Simulation summary

Within r2SCAN + SOC, SbSiTe3 (R-3) (remark: The undoped crystal's own electrons and holes change the coefficient by 10 μV/K or more up to 10¹⁸ per cm³ at 600 K and up to 10¹⁹ at 900 K, and the second set's often at heavier doping and lower temperature too. Those values hang on the gap, and on giving electrons and holes the same relaxation time. r2SCAN usually makes a gap too narrow. HSE06 gives these bands a gap of 0.66 eV) is found to have a thermopower S (undoped, a direction, 300 K) of -696 uV/K, a thermopower S (undoped, a direction, 600 K) of -304 uV/K, a thermopower S (undoped, a direction, 900 K) of -146 uV/K, a thermoelectric power of the undoped crystal parallel to the c axis at room temperature of 382 uV/K, a thermoelectric power of the undoped crystal parallel to the c axis at 600 K of 300 uV/K and a thermoelectric power of the undoped crystal parallel to the c axis at 900 K of 202 uV/K.

Within r2SCAN + SOC, PdPt3Se8 (palladium platinum selenide) (R-3m) (remark: The undoped crystal's own electrons and holes change the coefficient by 10 μV/K or more up to 10²⁰ per cm³ at 300 K, up to 10²⁰ at 600 K and up to 10²¹ at 900 K, and the second set's often at heavier doping and lower temperature too. Those values, of which some even have their sign reversed, hang on the overlap, and on giving electrons and holes the same relaxation time. r2SCAN can close a real gap. HSE06 gives these bands a gap of 0.06 eV) is found to have a thermopower S (undoped, a direction, 300 K) of -39 uV/K, a thermopower S (undoped, a direction, 600 K) of -39 uV/K, a thermopower S (undoped, a direction, 900 K) of -35 uV/K, a thermoelectric power of the undoped crystal parallel to the c axis at room temperature of -1 uV/K, a thermoelectric power of the undoped crystal parallel to the c axis at 600 K of -22 uV/K and a thermoelectric power of the undoped crystal parallel to the c axis at 900 K of -35 uV/K.